Within r²SCAN with HSE06 band edges, the Fe3N–β-Ga2O3(001) interface (remark: this method failed its lab check) is found to have an electron barrier of 0.64 eV and a hole barrier of 3.54 eV. Recoil-free γ-ray resonance absorption by iron-57 in Hf5Fe6Al [No. 71] was studied in r²SCAN, where its mean isomer shift against α-iron equals -0.08 mm/s.